Computed values

r2SCAN+U+rVV10 shifted to the HSE06 gap run on Cl8MnSr2Tl (P2/m) finished: calculated excess of the optical onset over the energy gap = 0.06 eV, direct absorption edge (α = 10 μm⁻¹) = 4.46 eV, optical absorption coefficient for vertical transitions at a wavelength of 589 nm = 0.58 per μm, ideal solar conversion efficiency of a 0.5 micron thick PV cell without phonon-assisted absorption = 16.1 %